chromium aluminum germanide (Cr₄Al₁₃Ge₄) in F-43m; r2SCAN; spontaneous magnetization 0.086 T; spin polarization of the density of states at the Fermi level -39 %
MnCoYBaO₅ in Pm; r2SCAN; spontaneous magnetization 0.17 T; spin polarization of the density of states at the Fermi level 35 %